DFT results

La1 O3 Rh1 (Pnma); r2SCANh; unit cell volume (Z = 4): 248.4 Å³; volume per atom: 12.42 Å³